Simulation summary

[r²SCAN+rVV10 with HSE06 band edges] tetragonal Ba4TiSb4 (P42/nmc, tetragonal), Sm substituting for Ba (remark: 4f levels left out): ε(1+/0) − Ev = 0.80 eV, Ec − ε(1+/0) = 0.29 eV
[r²SCAN] orthorhombic La5YIn6 (Immm, orthorhombic): atomic volume = 30.1 Å^3/atom
[r²SCAN] monoclinic Ba2BiV3O11 (P21/c, monoclinic): closest V–O contact distance = 1.66 angstrom, closest Bi–O contact distance = 2.23 angstrom, closest Ba–O contact distance = 2.76 angstrom
[r²SCAN] Pd5Au4 (C2/m): elastic stiffness C44 = 68.8 GPa, elastic stiffness C55 = 30.5 GPa, elastic stiffness C66 = 70.5 GPa, elastic stiffness C15 = 25.5 GPa, elastic stiffness C25 = 2.6 GPa, elastic stiffness C35 = -29.4 GPa
[r²SCAN shifted to the HSE06 gap] Pb(OH)Br (Pnma): n (E ∥ a, λ = 589 nm) = 2.18, refractive index along the b axis at 589 nm = 2.23, refractive index at 589 nm for light polarized along c = 2.27
[r²SCAN] TaAuAl (I4mm): N(EF) with SOC = 0.54 per eV per atom
[r²SCAN+rVV10] orthorhombic C2H2F3NO (P212121, orthorhombic): Bader volume averaged over C sites = 4.4 Å³, Bader volume averaged over H sites = 3.9 Å³, Bader volume averaged over O sites = 17.0 Å³, Bader volume averaged over N sites = 13.6 Å³, Bader volume averaged over F sites = 14.4 Å³
[HSE06] orthorhombic ScMoN3 (Cmcm, orthorhombic), on the lattice of YMoN3: theoretical minimum direct energy gap = 1.536 eV
[PET-OMAD-S (machine-learned potential)] TaNbW2Se8 (P3m1), neutral Se vacancy (site 1 of 8), 36-atom cell, from the pure elements (remark: doubtful: it includes the strain energy of another functional's geometry): defect formation enthalpy ΔHf = 3.12 eV
[r²SCAN+rVV10] Fddd RuGa2(001) on R-3c Al2O3(0001): W_sep = 1.48 J m-2, shortest distance across the interface = 2.48 angstrom, interface dipole potential = 0.570 eV
[PBEsol+D3] monoclinic Al3InBr12 (C2, monoclinic) (remark: doubtful: it includes the strain energy of another functional's geometry): E_form = -1.37 eV atom⁻¹
[r²SCAN+rVV10] trigonal Ge2As2Te5 (P-3m1, trigonal): B/G = 1.36, longitudinal sound velocity = 3.52 km/s, speed of sound (transverse waves) = 2.14 km/s, Debye sound velocity vD = 2.37 km/s, Debye characteristic temperature = 234 K, minimum lattice thermal conductivity κ_min = 0.48 W/m-K
[r²SCAN] tetragonal Zr2NbN3 (I4/mmm, tetragonal): ρ_calc = 7.55 g/cm3, decomposition energy (negative if stable) = 84 meV atom⁻¹, atomization energy per atom = 7.03 eV atom⁻¹, electronic DOS g(EF) = 0.37 per eV per atom
[r²SCAN] orthorhombic InSnP14 (Pnma, orthorhombic): shortest P–P bond length = 2.20 angstrom, closest In–P contact distance = 2.62 angstrom, closest Sn–P contact distance = 2.67 angstrom
[vdW-DF-C09] CoNi4Si10 (I4/m) (remark: doubtful: it includes the strain energy of another functional's geometry): E_form = -0.43 eV atom⁻¹
[BLYP] dwornikite (NiSO4·H2O): E_form = -1.06 eV atom⁻¹